Calculated properties

orthorhombic ordered Hf$_{0.75}$Zr$_{0.25}$TiAs in #38 | DFT (PBEsol) | cell volume V: 406.0 Å³ | number of atoms in the cell: 24